Simulation summary

## CaMgCd (Pnma, No. 62)
r2SCAN meta-GGA results
magnetic moment per formula unit: 0.00 μB

## Ti2MnPt2CoAl2 (P-4m2, No. 115)
DFT-LDA results
total spin moment per formula unit: 0.27 μB

## Hf4NbN5 (R3m, No. 160)
r2SCAN meta-GGA results
net magnetic moment: 0.00 μB per formula unit

## BaAg2MnS4 (I222, No. 23)
HSE06 hybrid DFT results
net moment per formula unit: 3.16 μB

## BaSr2IrO6 (P21/c)
r2SCAN meta-GGA results
magnetic moment per formula unit: 0.00 μB

## Pt2Bi3Sb (R-3, No. 148)
r2SCAN meta-GGA results
net magnetic moment: 0.00 μB/formula unit

## LaCo (Cmcm)
HSE06 hybrid DFT results
remark: other calculations of this phase find no net moment
net moment: 0.55 μB per formula unit

## La3YC6 (R3c, No. 161)
r2SCAN meta-GGA results
net magnetic moment per formula unit: 0.00 μB

## Mg12Zn3TcTe16 (I-43m, No. 217)
r2SCAN+rVV10 results
remark: the magnetic order is undecided
magnetic moment: 5.00 μB per formula unit

## Fe3Co3Pd4 (P3m1)
DFT (PBEsol) results
remark: another spin order may be lower
magnetic moment: 14.27 μB per formula unit

## TiVMoMn (F-43m)
r2SCAN meta-GGA results
magnetic moment: 1.47 μB per formula unit

## K3ScCl6 (P21/c)
r2SCAN+rVV10 results
magnetic moment per formula unit: 0.00 μB

## Zr2Ni6Al5 (Pm-3, No. 200)
revTPSS results
magnetic moment: 0.00 μB/formula unit

## Li5Cu2Fe5O12 (C2, No. 5)
r2SCAN meta-GGA results
magnetic moment: 3.00 μB/formula unit

## Hf4Co2IrCu (R-3m, No. 166)
r2SCAN meta-GGA results
total spin moment: 1.99 μB/formula unit

## Li2BeI4 (I-42m, No. 121)
r2SCAN+rVV10 results
magnetic moment: 0.00 μB per formula unit

## K2TiSeS2 (C2/c, No. 15)
r2SCAN+rVV10 results
magnetic moment: 0.00 μB per formula unit

## Co3PtPd8Ni4 (R3m, No. 160)
DFT (PBEsol) results
remark: doubtful; another spin order may be lower
net moment: 10.89 μB/formula unit

## Rb3NI (P-1)
r2SCAN+rVV10 results
total spin moment per formula unit: 0.64 μB

## MgTe (R3m, No. 160)
HSE06+D3 results
net moment: 0.00 μB per formula unit

## KPbVO4 (Pnma, No. 62)
r2SCAN meta-GGA results
magnetic moment: 0.00 μB/formula unit

## WMn2Pt (P4/mmm)
DFT (PBEsol) results
remark: another spin order may be lower
net moment: 1.87 μB/formula unit

## Hf2GaC (Cmcm, No. 63)
r2SCAN meta-GGA results
magnetic moment: 0.00 μB/formula unit

## YScGe (I4/mmm)
r2SCAN meta-GGA results
net magnetic moment: 0.9 μB per formula unit